DFT-r2SCAN gives Ba8Au5F (barium gold fluoride) (I-4, no. 82) a Ba 5p orbital occupancy per atom of 6.0, an occupied Ba 5p band centre relative to E_F of -14.55 eV, an Au 5d orbital occupancy per atom of 9.8, an occupied Au 5d band centre relative to E_F of -4.77 eV, a F 2p orbital occupancy per atom of 5.8 and an occupied F 2p band centre relative to E_F of -6.66 eV.

r2SCAN+rVV10 predicts that SrCa4Se5 (strontium calcium selenide) (C2/m, no. 12) has a band gap pressure coefficient of -45.5 meV/GPa, a calculated band gap volume deformation potential of 2.37 eV, a calculated a_V (lowest direct gap) of 1.43 eV and an inverse volume compressibility of 52.2 GPa.

DFT-r2SCAN gives KCdZnF6 (potassium cadmium zinc fluoride) (P312, no. 149) an average volume per atom of 16.6 Å³/atom.

DFT-r2SCAN gives the Ni-Ir-Zn compound Ni6IrZn (P4/mmm, no. 123) an unscreened free-electron (Drude) plasma energy of 5.39 eV, an unscreened plasma energy (minimum over polarisation directions) of 4.98 eV, a quasi-static Q_LSPR (−ε_1/ε_2) at 633 nm of 0.53, an absorptance averaged over the solar spectrum in the opaque limit of 29 %, a daylight transmission at 10 nm thickness of 18 % and a spectral extent of optical hyperbolicity of 0.00 eV.

r2SCAN+rVV10 shifted to the HSE06 gap predicts that CaGeSe2 (P21/m, no. 11) has a n (λ = 589 nm, E at 35° to c) of 3.44, a principal refractive index at 589 nm (16° from a) of 3.78 and a refractive index n along [010] at λ = 589 nm of 4.85.

PBEsol+DMFT predicts that a neutral Co antisite on the Fe site (Co_Fe) in Mn-Fe-Co compound Mn2Fe2Co (I4/mmm, no. 139) (25-atom cell) has a largest screened d-shell local moment in the paramagnetic phase of 2.306 Bohr magnetons and a maximum equal-time d-shell moment of 2.904 Bohr magnetons.

r2SCAN+rVV10 predicts that Pd3IrSe8 (palladium iridium selenide) (R-3m, no. 166) has an avg. Bader charge (Pd) of 0.30 e, an avg. Bader charge (Ir) of 0.29 e and an avg. Bader charge (Se) of -0.15 e.

HSE06+D3 gives an atomically thin sheet of CdAt2 (R-3m, no. 166) (1 layer) a calculated E_g^dir of 2.853 eV and a hole conductivity effective mass (directional harmonic mean) of 0.492 m0.

AMSET without the carriers' screening of phonons (r2SCAN's bands fitted to HSE06's, with spin-orbit coupling) gives inverse spinel Zn2SnO4 (Imma, no. 74) a μ_p at 600 K from AMSET of 2 cm²/(V s), a p-type PF_max (AMSET, 600 K) of 3.6 μW/(cm K²), a p-type Seebeck coefficient S (10¹⁹ cm⁻³, 600 K, AMSET) of 540 uV/K, a p-type zT_max at 600 K for an assumed κ_lat of 0.20, a hole drift mobility along the second-best axis at T = 600 K from AMSET of 0.0 cm²/(V s) and a Fröhlich scattering rate for holes in the pristine material at 600 K of 441.1 per ps.

DFT-r2SCAN gives Sr11Ca3 (Immm) a number of electrons outside the atoms per formula unit of 0.32.

DFT-r2SCAN predicts that Ba6IrPt2Au (R3) has a plasma frequency of 2.05 eV, a √⟨v_F²⟩ of 3.46 ×10⁵ m/s, a ρ·λ of 43.0 ×10⁻¹⁶ Ω m², a smallest principal plasma frequency of 1.87 eV, an ω_p,max of 2.37 eV and a resistivity scaling figure of merit ρλ for the best axis of 33.2 ×10⁻¹⁶ Ω m².

DFT-r2SCAN predicts that the Ba-Ir-Cu compound BaIr2Cu (R3m, no. 160) has a ρλ along the worst axis of 167 ×10⁻¹⁶ Ω m² and a degree of transport spin polarisation of 11 %.

r2SCAN, for the best-conducting or the mean polarisation predicts that Zn3Ta2N3 (zinc tantalum nitride) (R-3m, no. 166) (remark: above a zero of ε1 at 2.82 eV that is too damped to count) has an energy of the first plasmon for the polarisation of highest conductivity or averaged over polarisations of 15.32 eV.

DFT-r2SCAN gives NaInSi2O6 (C2/c) a minimum Si–O interatomic distance of 1.59 angstrom, a minimum In–O interatomic distance of 2.08 angstrom and a minimum Na–O interatomic distance of 2.36 angstrom.

DFT-HSE06 predicts that EuCuOTe (P4/nmm) has a calculated energy gap of 0.00 eV.

r2SCAN with HSE06 band edges predicts that a Mg vacancy (V_Mg) in Mg6GeO8 (Fm-3m, no. 225) (in the growth that favours it most) has a formation energy ΔE_f with the Fermi level at the center of the bandgap of 1.72 eV.